| formula | space group | method | result |
|---|---|---|---|
| La2BiO2 | I4/mmm | r²SCAN | quadrupole coupling size (Bi) 804 MHz; highest NQR line (Bi) 134 MHz; field gradient Vzz (O) 0.59 ×10²¹ V/m²; field gradient's asymmetry (O) 0.00; quadrupole coupling size (O) 0.362 MHz; highest NQR line (O) 0.109 MHz |
| trigonal potassium hexafluorogermanate | - | r²SCAN | electrons per atom (filled shells, F 2p) 5.6; band centre from the valence band top (filled shells, F 2p) -1.32 eV |